First-principles data

trigonal Bi₂Pb₂Se₅ (P3̄m1), conduction-band electrons by HSE06 + SOC => thermoelectric power at 900 K and a carrier density of 1e+19 cm⁻³ -150 μV K⁻¹, thermoelectric power at 900 K and a carrier density of 1e+20 cm⁻³ -121 μV K⁻¹
tetragonal ZrOS, conduction-band electrons by HSE06 + SOC => thermoelectric power at 900 K and a carrier density of 1e+18 cm⁻³ -527 μV K⁻¹, thermoelectric power at 900 K and a carrier density of 1e+19 cm⁻³ -330 μV K⁻¹, thermoelectric power at 900 K and a carrier density of 1e+20 cm⁻³ -149 μV K⁻¹
tetragonal BPSe₄ (I4̄), hole carriers by r²SCAN + SOC => thermoelectric power at 900 K and a carrier density of 1e+18 cm⁻³ 640 μV K⁻¹, thermoelectric power at 900 K and a carrier density of 1e+19 cm⁻³ 444 μV K⁻¹, thermoelectric power at 900 K and a carrier density of 1e+20 cm⁻³ 267 μV K⁻¹, thermoelectric power at 900 K and a carrier density of 1e+21 cm⁻³ 148 μV K⁻¹
rhombohedral MgCsH₃ (R3̄m), conduction-band electrons by r²SCAN + SOC => thermoelectric power at 900 K and a carrier density of 1e+18 cm⁻³ -519 μV K⁻¹, thermoelectric power at 900 K and a carrier density of 1e+19 cm⁻³ -322 μV K⁻¹, thermoelectric power at 900 K and a carrier density of 1e+20 cm⁻³ -143 μV K⁻¹
Mg2HfTiN4 (P2/m), holes by HSE06 + SOC => thermoelectric power at 900 K and a carrier density of 1e+18 cm⁻³ 698 μV K⁻¹, thermoelectric power at 900 K and a carrier density of 1e+19 cm⁻³ 500 μV K⁻¹, thermoelectric power at 900 K and a carrier density of 1e+20 cm⁻³ 311 μV K⁻¹, thermoelectric power at 900 K and a carrier density of 1e+21 cm⁻³ 155 μV K⁻¹
La(SeO3)F (P21/m), electrons by r²SCAN + SOC => thermoelectric power at 900 K and a carrier density of 1e+18 cm⁻³ -792 μV K⁻¹, thermoelectric power at 900 K and a carrier density of 1e+19 cm⁻³ -594 μV K⁻¹, thermoelectric power at 900 K and a carrier density of 1e+20 cm⁻³ -395 μV K⁻¹, thermoelectric power at 900 K and a carrier density of 1e+21 cm⁻³ -198 μV K⁻¹
LiCl·H2O (Cmcm), electrons by r²SCAN + SOC => thermoelectric power at 900 K and a carrier density of 1e+18 cm⁻³ -541 μV K⁻¹, thermoelectric power at 900 K and a carrier density of 1e+19 cm⁻³ -345 μV K⁻¹, thermoelectric power at 900 K and a carrier density of 1e+20 cm⁻³ -162 μV K⁻¹
C14H8Ag2N8 (P-1), electrons by HSE06 + SOC => thermoelectric power at 900 K and a carrier density of 1e+18 cm⁻³ -686 μV K⁻¹, thermoelectric power at 900 K and a carrier density of 1e+19 cm⁻³ -488 μV K⁻¹, thermoelectric power at 900 K and a carrier density of 1e+20 cm⁻³ -291 μV K⁻¹, thermoelectric power at 900 K and a carrier density of 1e+21 cm⁻³ -100 μV K⁻¹
orthorhombic InAgSeS (I2₁2₁2₁), conduction-band electrons by r²SCAN + SOC (remark: The undoped crystal's own electrons and holes change the coefficient by 10 μV/K or more up to 10¹⁸ per cm³ at 900 K, and the second set's often at heavier doping and lower temperature too. Those values hang on the gap, and on giving electrons and holes the same relaxation time. r2SCAN usually makes a gap too narrow. HSE06 gives these bands a gap of 1.23 eV) => thermoelectric power at 900 K and a carrier density of 1e+18 cm⁻³ -319 μV K⁻¹, thermoelectric power at 900 K and a carrier density of 1e+19 cm⁻³ -185 μV K⁻¹, thermoelectric power at 900 K and a carrier density of 1e+20 cm⁻³ -69 μV K⁻¹
trigonal Sr₃TeS₂ (P3̄m1), hole carriers by r²SCAN + SOC => thermoelectric power at 900 K and a carrier density of 1e+18 cm⁻³ 602 μV K⁻¹, thermoelectric power at 900 K and a carrier density of 1e+19 cm⁻³ 404 μV K⁻¹, thermoelectric power at 900 K and a carrier density of 1e+20 cm⁻³ 212 μV K⁻¹, thermoelectric power at 900 K and a carrier density of 1e+21 cm⁻³ 84 μV K⁻¹
monoclinic BiLa₂O₅ (P2₁/c), hole carriers by HSE06 + SOC => thermoelectric power at 900 K and a carrier density of 1e+18 cm⁻³ -5 μV K⁻¹, thermoelectric power at 900 K and a carrier density of 1e+19 cm⁻³ 0 μV K⁻¹, thermoelectric power at 900 K and a carrier density of 1e+20 cm⁻³ 46 μV K⁻¹, thermoelectric power at 900 K and a carrier density of 1e+21 cm⁻³ 73 μV K⁻¹
rhombohedral In₂CaP₂ (R3̄m), hole carriers by HSE06 + SOC => thermoelectric power at 900 K and a carrier density of 1e+18 cm⁻³ 506 μV K⁻¹, thermoelectric power at 900 K and a carrier density of 1e+19 cm⁻³ 313 μV K⁻¹, thermoelectric power at 900 K and a carrier density of 1e+20 cm⁻³ 136 μV K⁻¹